Compound	Symmetry	Functional	Remark	Result
tetragonal PbTiO3	P4mm	vdW-DF2	it relaxed far from the starting structure	conventional cell volume 74.40 Å³; number of formula units Z 1; volume per atom 14.88 Å³
SrLaNO	R3m	BEEF-vdW	-	cell volume V (hexagonal axes) 222.8 Å³; number of formula units Z 3; volume per atom 18.57 Å³
ScInAlGaN4	Imma	PET-MAD-S 1.6 (machine-learned potential)	-	conventional cell volume 330.4 Å³; number of formula units Z 4
SiC	Cmmm	PBEsol+D3(BJ)	-	volume of the unit cell (Z = 4) 114.0 Å³; volume per atom 14.25 Å³
MgZn2O3	Cmc21	HSEsol	-	cell volume V 277.9 Å³; number of formula units Z 4
La2GaCoO6	R-3	PET-OMat-S (machine-learned potential)	-	cell volume V (hexagonal axes, 30 atoms) 350.4 Å³
zircon-type ErVO4	-	r2SCAN	-	unit cell volume (Z = 4) 310.6 Å³
TlCd4O5	I4/m	PBEsol	-	conventional cell volume 269.2 Å³; number of formula units Z 2
Zr3TiO8	I-42m	r2SCAN+rVV10	-	unit cell volume (24 atoms) 263.8 Å³
Cu2AgB	R3m	PBEsol	-	volume of the unit cell (hexagonal axes) 140.2 Å³; number of atoms in the cell 12
Sr2MgPBi	P4/mmm	PET-MAD-S 1.6 (machine-learned potential)	-	unit cell volume 163.5 Å³; number of atoms in the cell 5
Mn3Fe4Co8Ge	Pm-3m	r2SCAN	-	unit cell volume 184.5 Å³; number of atoms in the cell 16; volume per atom 11.53 Å³
Al	-	PBEsol	-	cell volume 64.32 Å³; number of atoms in the cell 4
PtTe5	P2/m	r2SCAN+rVV10	-	cell volume (6 atoms) 174.8 Å³
Ti3Sn7O20	Cmmm	HSE06	-	volume of the conventional unit cell (Z = 2) 690.6 Å³
RbTlS	Pnma	r2SCAN+rVV10	-	unit-cell volume 387.1 Å³; number of atoms in the cell 12
MnNi2O6	P-31m	rVV10	-	volume of the unit cell 92.22 Å³; number of atoms in the cell 9
NdThP3Se	P2/m	r2SCAN	-	volume of the conventional unit cell (24 atoms) 558.7 Å³; volume per atom 23.28 Å³
CaGa2MoO6	C2/c	r2SCAN+U	-	unit cell volume 494.4 Å³; number of atoms in the cell 40; volume per atom 12.36 Å³
Ca12Sn2SiGeO4	Pmm2	r2SCAN	-	cell volume V 434.0 Å³; number of formula units Z 1
Zr5Zn2C3	R-3m	HSE06	-	cell volume V (hexagonal axes) 491.2 Å³; number of formula units Z 3; volume per atom 16.37 Å³
IrAsS3	P21/c	r2SCAN+rVV10	-	unit-cell volume 414.8 Å³; number of formula units Z 4; volume per atom 20.74 Å³
scheelite-type KTcO4	-	r2SCAN	-	unit cell volume 403.9 Å³; number of formula units Z 4; volume per atom 16.83 Å³
Sr4Ir6O19	I23	r2SCAN	-	unit-cell volume (58 atoms) 797.5 Å³